We ran r2SCAN+rVV10 on rhombohedral K3TaTe3S (space group R3m, rhombohedral) and found that its hole mass (in the ab plane) is 0.54 m_e and its hole mass (along c) is 1.7 m_e.
We ran GW (G₀W₀@r2SCAN) on tetragonal copper scandium oxide (Cu2ScO4) (space group I41/a, tetragonal) and found that its quasiparticle weight at valence top is 0.66 and its quasiparticle weight at conduction bottom is 0.66.
When tetragonal silver monoxide is calculated with r2SCAN meta-GGA, the elastic constant (C16) is 2.0 GPa.
When monoclinic copper zinc vanadium oxide (CuZnV2O7) (space group C2, monoclinic) is calculated with r2SCAN meta-GGA, the energy above hull is 3 meV/atom, the cohesive energy is 5.21 eV/atom and the density is 3.92 g/cm³.